Pr4Ge2Cl3 (P-3m1, #164) was studied in r2SCAN, where its r2SCAN product λ⟨ω²⟩ of EPC constant and mean square phonon frequency equals 79 meV² and its logarithmic moment ω_log of the Eliashberg spectral function at the r2SCAN level equals 12.3 meV.